AgAl₅ (C2/m, No. 12)
functional: optB86b-vdW
volume of the unit cell (Z = 2): 199.3 Å³
volume per atom: 16.61 Å³